Calculated properties

When CsIF (I4/mmm) is calculated with r2SCAN meta-GGA, the average volume per atom is 34.5 A^3/atom.

We ran GGA-PBEsol on Pt₃Ac₂Si (P6/mmm) and found that its average volume per atom is 23.4 A^3/atom.

We ran r2SCAN meta-GGA on CaCdBrF3 (R3m) and found that its average volume per atom is 17.4 A^3/atom.

When CoK₂H₇ (P3m1) is calculated with r2SCAN meta-GGA, the average volume per atom is 11.8 A^3/atom.